First-principles data

Calculations on trigonal Co3Ga2Zr [P-3m1] with r2SCAN yield a magnetic moment per formula unit of 0.00 μB.
With WC, we obtain for orthorhombic IrMnRhTa [Pmmm] (remark: another spin order may be lower) a magnetic moment per formula unit of 1.95 μB.
Calculations on monoclinic Ca5Cl12Mn [C2/m] with r²SCAN+U+rVV10 (remark: the magnetic order is undecided) yield a magnetic moment per formula unit of 5.00 μB.
Calculations on tetragonal Ni3Zn [P4/mmm] with SCAN (remark: another spin order may be lower) yield a magnetic moment per formula unit of 1.62 μB.
With r2SCAN, we obtain for Dy3CuSnSe7 [P63] (remark: 4f moments left out) a magnetic moment per formula unit of 0.00 μB.
Calculations on orthorhombic GeLa2Ru2 [Immm] with r2SCAN yield a magnetic moment per formula unit of 0.00 μB.
With r²SCAN+rVV10, we obtain for hexagonal HgKSb [P63/mmc] a magnetic moment per formula unit of 0.00 μB.
Calculations on Hf3WC4 [Cmmm] with r2SCAN yield a magnetic moment per formula unit of 0.00 μB.
With r2SCAN, we obtain for tetragonal Fe2Gd2O3Se2 [I4/mmm] (remark: another spin order may be lower) a magnetic moment per formula unit of 22.00 μB.
Calculations on cubic Ce3GeN [Pm-3m] with HSE06 (remark: another spin order may be lower) yield a magnetic moment per formula unit of 3.01 μB.
Calculations on HfWSi [Pnma] with vdW-DF-cx yield a magnetic moment per formula unit of 0.00 μB.
With r2SCAN, we obtain for BeH3Na perovskite a magnetic moment per formula unit of 0.00 μB.
Calculations on rhombohedral AgCrS2 [R3m] with revPBE (remark: other calculations of this phase find no net moment) yield a magnetic moment per formula unit of 3.00 μB.
With PBEsol, we obtain for CaZr2N3 [Immm] a magnetic moment per formula unit of 0.00 μB.
Calculations on Mg3Pd3Sn2Ge [Imm2] with r2SCAN yield a magnetic moment per formula unit of 0.00 μB.
Calculations on Fe3Si [Fm-3m] with r²SCAN+SOC yield a magnetic moment per formula unit of 6.63 μB.